Simulation summary

ReAl (P4/nmm, No. 129); r2SCAN; ΔH_f -0.36 eV per atom
LiTl₂AlF₆ (Fm3̄m, No. 225); r2SCAN; ΔH_f -2.97 eV per atom
TiSiC2 (P-4m2); r2SCAN; ΔH_f -0.19 eV per atom
BaCuAs (P6₃/mmc, No. 194); r2SCANh; ΔH_f -0.95 eV per atom
OsReO6 (P4/mmm); PBEsol; ΔH_f -1.42 eV per atom
CsAg3O2 (P-3m1); r2SCAN; ΔH_f -0.46 eV per atom
LaIrAlSi (Cmcm, No. 63); r2SCAN; ΔH_f -0.95 eV per atom
LiH₂PO₄ (Fdd2, No. 43); PBEsol; ΔH_f -1.86 eV per atom; vs measured: LiH2PO4 (Pna21): formation enthalpy -1586.6 kJ/mol, or -2.0555 eV/atom (298 K)